{"compound": "Ga3ZnAsTe4", "space_group": "P1", "method": "r²SCAN", "net moment [μB/formula unit]": 0.00}
{"compound": "Pt6CaB4", "space_group": "P-3m1", "method": "r2SCAN+rVV10", "magnetic moment [μB/formula unit]": 0.00}
{"compound": "Re2WBa2O12", "space_group": "P-1", "method": "r²SCAN", "magnetic moment [μB per formula unit]": 0.00}
{"compound": "Zn2CdMg2S5", "space_group": "P21", "method": "r²SCAN", "net moment [μB/formula unit]": 0.00}
{"compound": "Cu2P", "space_group": "Fm-3m", "method": "r²SCAN", "net moment [μB per formula unit]": 0.00}
{"compound": "FeRh", "space_group": "I41/amd", "method": "PBEsol", "remark": "another spin order may be lower", "magnetic moment [μB per formula unit]": 2.57}
{"compound": "Co2Fe", "space_group": "P-3m1", "method": "PBEsol", "total magnetic moment [μB/formula unit]": 6.05}
{"compound": "MgAl2SiAs4", "space_group": "Pmn21", "method": "r²SCAN", "total spin moment per formula unit [μB]": 0.00}
{"compound": "SnLa", "space_group": "I41/amd", "method": "PBE", "magnetic moment [μB/formula unit]": 0.00}
{"compound": "SnHf3O8", "space_group": "P2/c", "method": "r²SCAN", "total spin moment per formula unit [μB]": 0.00}
{"compound": "FrMnBr3", "space_group": "P63/mmc", "method": "Hartree-Fock", "remark": "not the ground state", "magnetic moment [μB/formula unit]": 5.0}
{"compound": "lithium gallate (LiGaO2)", "space_group": "P4/nmm", "method": "r²SCAN", "total spin moment [μB per formula unit]": 0.00}
{"compound": "MgHf12N6S12", "space_group": "P-31m", "method": "r²SCAN", "total spin moment per formula unit [μB]": 0.00}
{"compound": "AmAuBr6", "space_group": "C2/m", "method": "r2SCAN+rVV10", "net moment [μB/formula unit]": 0.00}
{"compound": "PdCo4Fe", "space_group": "P3m1", "method": "PBEsol", "remark": "another spin order may be lower", "total magnetic moment [μB per formula unit]": 9.30}
{"compound": "RbTaO4H2", "space_group": "P31m", "method": "PBEsol", "total spin moment [μB/formula unit]": 0.00}
{"compound": "Rb18La5TiSb12O36", "space_group": "C2/m", "method": "HSE06", "remark": "the magnetic order is undecided", "total magnetic moment [μB per formula unit]": 1.00}
{"compound": "Rh2Ni6V", "space_group": "C2/m", "method": "r²SCAN", "magnetic moment per formula unit [μB]": 3.8}
{"compound": "ThIrSb", "space_group": "F-43m", "method": "r2SCAN+D4", "magnetic moment [μB per formula unit]": 0.00}
{"compound": "RuLiSi2O6", "space_group": "R3", "method": "HSE06", "remark": "another spin order may be lower", "magnetic moment [μB per formula unit]": 1.0}
{"compound": "ScClO8S", "space_group": "Fmm2", "method": "PBE0", "net magnetic moment per formula unit [μB]": 0.00}
{"compound": "IrMo6Si", "space_group": "Pm-3", "method": "r²SCAN", "magnetic moment per formula unit [μB]": 0.00}
{"compound": "Ni8BiGd7O16", "space_group": "C2/m", "method": "HSE06", "remark": "the magnetic order is undecided", "magnetic moment per formula unit [μB]": 7.00}
{"compound": "Co3TaB2", "space_group": "P6/mmm", "method": "PBE", "magnetic moment per formula unit [μB]": 0.00}